DFT results

Li2PbGeS4 (I-42m), temperature: 600, bands: hse06, carriers: holes, doping: 19
functional: perturbation theory (r2SCAN)
ε∞ (AMSET input): 6.8

CO2 (carbon dioxide) (P42/mnm), temperature: 300, bands: hse06, carriers: electrons, doping: 19
functional: perturbation theory (r2SCAN)
ε∞ (AMSET input): 1.9